Calculated properties

Hf2ZrTiN4 (I-4m2) by GGA-PBEsol => wavenumber of the lowest-lying optical phonon at the Brillouin zone centre (negative if imaginary) 127.3 1/cm, phonon-limited basal-plane resistivity at 300 K 17.26 uOhm cm, 300 K lattice-scattering resistivity along c 22.15 uOhm cm, λ 0.824, electron mean free path (EMFP) at 300 K 4.026 nm
Al1 Au1 Se2 (Pmn21, orthorhombic) by SevenNet-0+D3(BJ) (machine-learned potential) => wavenumber of the lowest-lying optical phonon at the Brillouin zone centre (negative if imaginary) 30.12 1/cm
Al1 Co2 Nb1 (P4/mmm, tetragonal) by GGA-PBEsol => wavenumber of the lowest-lying optical phonon at the Brillouin zone centre (negative if imaginary) 166.9 1/cm
Al2 Ga1 N4 Sc1 (P-42m, tetragonal) by GGA-PBEsol => wavenumber of the lowest-lying optical phonon at the Brillouin zone centre (negative if imaginary) 206.5 1/cm, mean electronic dielectric constant ε∞ 5.707, direction-averaged n(0) 2.389, birefringence (ne − no) 0.015
N2 Ta1 V1 (P-6m2, hexagonal) by r²SCAN => wavenumber of the lowest-lying optical phonon at the Brillouin zone centre (negative if imaginary) 223.6 1/cm
N4 Nb1 Si3 (Pm-3m, cubic) by r²SCAN => wavenumber of the lowest-lying optical phonon at the Brillouin zone centre (negative if imaginary) -382.6 1/cm
antifluorite Li2O, under biaxial strain of +2.4% in the (111) plane by GGA-PBEsol => wavenumber of the lowest-lying optical phonon at the Brillouin zone centre (negative if imaginary) 402.3 1/cm
C1 Si1 W2 (P-6m2, hexagonal) by PET-MAD-S 1.6 (machine-learned potential) => wavenumber of the lowest-lying optical phonon at the Brillouin zone centre (negative if imaginary) 139.7 1/cm
rock salt ZrN (Fm-3m, cubic), under biaxial strain of -1% in the (001) plane by r²SCAN => wavenumber of the lowest-lying optical phonon at the Brillouin zone centre (negative if imaginary) 477.7 1/cm, phonon-limited basal-plane resistivity at 300 K 13.01 uOhm cm, 300 K lattice-scattering resistivity along c 15.28 uOhm cm, λ 0.827, electron mean free path (EMFP) at 300 K 5.010 nm; vs measured: unstrained ZrN (Fm-3m): electron–phonon coupling constant 0.67; unstrained ZrN (fcc, Fm-3m): resistivity 21 μΩ cm; unstrained ZrN (rock-salt, Fm-3m): resistivity 13.6 μΩ cm (bulk, approximate)
Cu1 In2 Rh1 (P4/mmm, tetragonal) by GGA-PBEsol => wavenumber of the lowest-lying optical phonon at the Brillouin zone centre (negative if imaginary) 102.9 1/cm
Ti3HfCN3 (P4mm) by SevenNet-l3i5 (machine-learned potential) => wavenumber of the lowest-lying optical phonon at the Brillouin zone centre (negative if imaginary) 120.1 1/cm
clausthalite (PbSe), -2.4% (001) biaxial strain, out-of-plane dimension fixed by PET-MAD-S 1.6 (machine-learned potential) => wavenumber of the lowest-lying optical phonon at the Brillouin zone centre (negative if imaginary) 53.16 1/cm
YGa2Al3N6 (P3m1) by r²SCAN => wavenumber of the lowest-lying optical phonon at the Brillouin zone centre (negative if imaginary) 36.05 1/cm, mean electronic dielectric constant ε∞ 5.273, direction-averaged n(0) 2.296, birefringence (ne − no) -0.063
β-SrCN2 (R-3m, rhombohedral), under biaxial strain of +0.8% in the (0001) plane by GGA-PBEsol => wavenumber of the lowest-lying optical phonon at the Brillouin zone centre (negative if imaginary) 198.6 1/cm
C1 Si1 Ta1 W1 (P3m1, trigonal) by r²SCAN => wavenumber of the lowest-lying optical phonon at the Brillouin zone centre (negative if imaginary) 134.0 1/cm
cuprite (Cu2O), uniaxial [001] strain of +0.5% by GGA-PBEsol => wavenumber of the lowest-lying optical phonon at the Brillouin zone centre (negative if imaginary) 64.51 1/cm
AgLi (I41/amd), on the lattice of AgAl by GGA-PBEsol => wavenumber of the lowest-lying optical phonon at the Brillouin zone centre (negative if imaginary) 103.2 1/cm
ordered Mg0.5Zn0.5O (R-3m, rhombohedral) by LDA+U => wavenumber of the lowest-lying optical phonon at the Brillouin zone centre (negative if imaginary) 184.7 1/cm
Ga2 Zn3 (R-3m, rhombohedral) by GGA-PBEsol => wavenumber of the lowest-lying optical phonon at the Brillouin zone centre (negative if imaginary) 55.36 1/cm
kotulskite (PdTe) (P63/mmc, hexagonal), at 1 GPa by PET-OMAD-S (machine-learned potential) => wavenumber of the lowest-lying optical phonon at the Brillouin zone centre (negative if imaginary) 86.26 1/cm
TaVN (P3m1) by GGA-PBEsol => wavenumber of the lowest-lying optical phonon at the Brillouin zone centre (negative if imaginary) 169.6 1/cm, phonon-limited basal-plane resistivity at 300 K 15.63 uOhm cm, 300 K lattice-scattering resistivity along c 12.86 uOhm cm, λ 0.363, electron mean free path (EMFP) at 300 K 7.264 nm
Mn1 Ta1 Zn1 (Ama2, orthorhombic) by PET-OMat-S (machine-learned potential) => wavenumber of the lowest-lying optical phonon at the Brillouin zone centre (negative if imaginary) 56.42 1/cm
Ag3 Rh1 (P-6m2, hexagonal) by PET-OMat-S (machine-learned potential) => wavenumber of the lowest-lying optical phonon at the Brillouin zone centre (negative if imaginary) 46.44 1/cm
hexagonal WC (P-6m2, hexagonal), under biaxial strain of +0.75% in the (10-10) plane by r²SCAN => wavenumber of the lowest-lying optical phonon at the Brillouin zone centre (negative if imaginary) 547.3 1/cm